| formula | space group | system | theory | remark | result |
|---|---|---|---|---|---|
| Ca2RuAgN | P4/mmm | - | r2SCAN meta-GGA | - | electrons per atom (filled shells, Ru 4d) 7.2; band centre from the Fermi level (filled shells, Ru 4d) -2.01 eV; electrons per atom (filled shells, Ag 4d) 9.9; band centre from the Fermi level (filled shells, Ag 4d) -4.88 eV; electrons per atom (filled shells, N 2p) 4.3; band centre from the Fermi level (filled shells, N 2p) -4.55 eV |
| Bi2O2(SO3) | P1 | holes | r2SCAN+SOC | - | highest power factor over relaxation time (300 K) 5.5 ×10¹⁰ W/(m K² s); highest power factor over relaxation time (600 K) 16 ×10¹⁰ W/(m K² s); highest power factor over relaxation time (900 K) 27 ×10¹⁰ W/(m K² s) |
| Ti$_4$Mo$_2$C$_3$P$_3$ | C2/c, No. 15 | - | r2SCAN meta-GGA | - | unscreened plasma energy of free electrons 2.79 eV; least unscreened plasma energy over polarisations 2.46 eV; lowest plasmon 21.78 eV; sunlight absorbed by an opaque piece 46 %; daylight through a 10 nm film 23 %; width of hyperbolic range 0.00 eV |
| Y$_{10}$FeCd$_3$ | P6$_3$/mmc, No. 194 | - | r2SCAN meta-GGA | - | largest spin moment within a sphere 1.93 μB |
| Ca$_2$Pd$_4$Ga$_3$Ge | P-4m2, No. 115 | - | r2SCAN meta-GGA | - | mean Bader charge (Ca) 1.45 e; mean Bader charge (Pd) -0.88 e; mean Bader charge (Ga) 0.23 e; mean Bader charge (Ge) -0.05 e |
| CoAuTe$_2$ | R-3m, No. 166 | - | r2SCAN meta-GGA | - | volume 24.5 Å³/atom |
| CuAl2-type Ta2Ni | I4/mcm | at 300 K | r2SCAN meta-GGA | metallic, and in good metals electrons carry most of the heat; the lattice part leaves out scattering by electrons, so may be too high | electronic thermal conductivity by Wiedemann Franz at 300 K 18 W/(m K); lattice thermal conductivity (a) 17 W/(m K); lattice thermal conductivity (b) 17 W/(m K); lattice thermal conductivity (c) 24 W/(m K) |
| Co3N | P6322 | - | r2SCAN meta-GGA | - | quadrupole coupling size (N) 0.208 MHz; highest NQR line (N) 0.156 MHz |